First-principles data

Task: estimate the DFT-PBEsol result for tetragonal Ta₅Nb₃ (P4/mmm) (under biaxial strain of +1.5% in the (001) plane, other dimensions fixed).
Answer: mean density of states in a window of roughly ±0.2 eV centred on EF 1.481 states/eV per atom and mean in-plane stress (negative in compression) 6.319 GPa

Q: What does r2SCAN+U give for rhombohedral MgCrTi(PO₄)₃ (R3c)?
A: The total magnetic moment per atom is 0.17 μB per atom.

Q: What does r2SCAN+rVV10 give for tetragonal ZnGa₂Se₄ (100) with a cubic MgAl₂O₄ (100) overlayer?
A: The shortest interatomic distance across the interface is 1.85 Å and the dipole-induced potential shift at the interface is -1.15 eV.

In experiments on CdTe (F-43m), the band gap is 1.44 eV (298 K).
Q: What does DFT-HSE06 give for cinnabar CdTe (P3121)?
A: The calculated Eg (direct) is 1.037 eV.

Task: estimate the DFT-r2SCAN result for orthorhombic Co₅AlSi₂ (Pbam).
Answer: bulk modulus 212 GPa

Q: What does DFT-HSE06 give for a (101)-oriented orthorhombic CuTaS₃ surface (Pnma) (top layer Cu, then S, from the bulk band edges)?
A: The surface electron affinity is 4.56 eV.

Q: What does r2SCAN+rVV10 give for orthorhombic BaPdP₂ (Amm2)?
A: The calculated E_gap is 0.00 eV.

Task: estimate the r2SCAN+rVV10 result for the Mössbauer hyperfine parameters of 121Sb in monoclinic Ba₂Sr₂Sb₃ (C2/m).
Answer: average isomer shift relative to InSb 1.01 mm/s

Q: What does r2SCAN+U+rVV10 shifted to the HSE06 gap give for CsTl2WCl8 (P2/m)?
A: The calculated absorption onset relative to the band gap is 0.04 eV, the threshold energy for direct absorption of 10 per micrometer is 1.55 eV, the direct-transition absorption coefficient α(589 nm) is 7.1 per μm and the η_max of an ideal 0.5 μm thick solar cell (direct transitions only) is 31.6 %.

Q: What does r2SCAN+rVV10 give for monoclinic C₂H₁₀F₇N₂Ta (C2/c)?
A: The bulk modulus is 24 GPa.

Task: estimate the r2SCAN+U result for monoclinic CeIn₃Cl₆ (P2₁/c).
Answer: average atomic basin volume of cerium from Bader analysis 20.1 Å3, average atomic basin volume of indium from Bader analysis 32.0 Å3 and average atomic basin volume of chlorine from Bader analysis 34.5 Å3

Task: estimate the DFT-r2SCAN result for cubic YRhP (P2₁3).
Answer: cell volume per atom 19.0 A^3/atom

Task: estimate the DFT-r2SCAN result for tetragonal Ba₂NiAgN (P4/mmm).
Answer: N(EF) 0.43 per eV per atom

Task: estimate the DFT-r2SCAN result for tetragonal Ba₉Ge₄O (I4/m).
Answer: avg. Bader charge (Ba) 1.12 e, avg. Bader charge (Ge) -2.15 e and avg. Bader charge (O) -1.48 e

Task: estimate the DFT-HSE06 result for tetragonal Al₂SiSe (I-42d).
Answer: calculated E_gap 1.76 eV

Task: estimate the DFT-r2SCAN result for tetragonal LiGdOSe (P4/nmm).
Answer: electron effective mass in the ab plane 1.9 m0 and electron effective mass along the c axis 0.94 m0